orthorhombic Au1 Ir1 Mn1 Pt1 (#47) (fixed TiIrPtAu cell) was studied in DFT-HSE06, where its softest optical mode frequency at q = 0 (negative if unstable) equals 87.14 cm⁻¹.
Within DFT-r2SCAN, YGaTe2 (Amm2) (remark: doubtful: this method may have relaxed the cell to another structure than the given one) is found to have a softest optical mode frequency at q = 0 (negative if unstable) of 52.04 cm⁻¹.
Within DFT-PBEsol, CsRbBr2F2 (I4mm) (at 1 GPa) is found to have a softest optical mode frequency at q = 0 (negative if unstable) of 36.73 cm⁻¹, an ε_∞ (isotropic average) of 3.004, a mean long-wavelength refractive index of 1.733 and a double refraction (n_e − n_o) of 0.436.
Within DFT-PBEsol, LuSc2N (R-3m) is found to have a softest optical mode frequency at q = 0 (negative if unstable) of 46.06 cm⁻¹, a ρ_ph(300 K) in the ab plane of 120.9 micro-ohm cm, a phonon resistivity ρ_ph parallel to c at T = 300 K of 123.2 micro-ohm cm, an EPC constant λ of 0.898 and a mean free path of electrons at 300 K of 1.839 nm.
Within DFT-PBEsol, tetragonal As2 Ba2 O1 Pb2 (#139) (fixed Ba2Ca2As2O cell) is found to have a softest optical mode frequency at q = 0 (negative if unstable) of -88.60 cm⁻¹.
monoclinic Ni1 V4 (#12) ((001) in-plane biaxial strain of +3%) was studied in PET-OMat-S (machine-learned potential), where its softest optical mode frequency at q = 0 (negative if unstable) equals 122.9 cm⁻¹.
Within DFT-PBEsol, orthorhombic Al2 As3 In2 Sb1 (#38) is found to have a softest optical mode frequency at q = 0 (negative if unstable) of 34.44 cm⁻¹, an average κ_L at 300 K of 13.45 W/mK and an isotropic average of the lattice thermal conductivity tensor at 300 K in the absence of isotopic disorder of 13.50 W/mK.
Within PET-MAD-S 1.6 (machine-learned potential), orthorhombic Si1 Y2 Zn1 (#38) is found to have a softest optical mode frequency at q = 0 (negative if unstable) of 117.5 cm⁻¹.
rhombohedral Ag3 Au1 Se1 Te1 (#146) ((0001) in-plane biaxial strain of -1.6%) was studied in DFT-HSE06, where its softest optical mode frequency at q = 0 (negative if unstable) equals 47.49 cm⁻¹.
Within DFT-PBEsol, monoclinic Cd2 Hg1 Mg1 S4 (#6) ([001] axis strained uniaxially by +1.2%) is found to have a softest optical mode frequency at q = 0 (negative if unstable) of 29.57 cm⁻¹.
Within DFT-r2SCAN, Y2Ni2Te (P-6m2) (-1% biaxial strain in the (0001) plane) is found to have a softest optical mode frequency at q = 0 (negative if unstable) of 85.21 cm⁻¹.
Within N12, rhombohedral B2 Na1 Nb1 O6 (#148) is found to have a softest optical mode frequency at q = 0 (negative if unstable) of 140.1 cm⁻¹, an ε_∞ (isotropic average) of 3.666, a mean long-wavelength refractive index of 1.915 and a double refraction (n_e − n_o) of -0.359.
trigonal In1 Na1 Se2 (#164) ((0001) in-plane biaxial strain of -1%) was studied in DFT-r2SCAN, where its softest optical mode frequency at q = 0 (negative if unstable) equals 103.4 cm⁻¹, its ε_∞ (isotropic average) equals 6.509 and its mean long-wavelength refractive index equals 2.551.
Within DFT-PBEsol, V2Pt (Fmmm) is found to have a softest optical mode frequency at q = 0 (negative if unstable) of 128.1 cm⁻¹.
Within DFT-r2SCAN, tetragonal Al6 Cu2 Pt3 Rh1 (#107) ((001) in-plane biaxial strain of -1%) is found to have a softest optical mode frequency at q = 0 (negative if unstable) of 61.98 cm⁻¹.
hexagonal Ge1 Sb2 Zr6 (#189) was studied in DFT-PBEsol, where its softest optical mode frequency at q = 0 (negative if unstable) equals 88.47 cm⁻¹.
tetragonal Au2 Cu1 Zn1 (#123) was studied in SOGGA, where its softest optical mode frequency at q = 0 (negative if unstable) equals 78.79 cm⁻¹.
Sn2Ge4SiC (Fmm2) (+2.4% uniaxial strain along [001]) was studied in HSE03, where its softest optical mode frequency at q = 0 (negative if unstable) equals 83.36 cm⁻¹.
Within HISS, hexagonal tantalum diboride (TaB2) (#194) is found to have a softest optical mode frequency at q = 0 (negative if unstable) of 97.71 cm⁻¹.
tetragonal ordered AlP0.8Sb0.2 (#82) was studied in GFN1-xTB (tight binding), where its softest optical mode frequency at q = 0 (negative if unstable) equals 91.26 cm⁻¹.
monoclinic Ba4 Lu1 O10 Y3 (#8) ((010) in-plane biaxial strain of -3%) was studied in DFT-PBEsol, where its softest optical mode frequency at q = 0 (negative if unstable) equals 60.71 cm⁻¹, its ε_∞ (isotropic average) equals 4.125 and its mean long-wavelength refractive index equals 2.031.
Within PET-OMAD-S (machine-learned potential), orthorhombic B1 In1 N1 P1 (#26) is found to have a softest optical mode frequency at q = 0 (negative if unstable) of 62.13 cm⁻¹.
Within DFT-r2SCAN, cubic ordered Cd0.75Hg0.25O (#221) is found to have a softest optical mode frequency at q = 0 (negative if unstable) of 77.65 cm⁻¹.
Within HSEsol, rhombohedral Ba1 Cd1 In1 Pd1 (#160) is found to have a softest optical mode frequency at q = 0 (negative if unstable) of 62.01 cm⁻¹.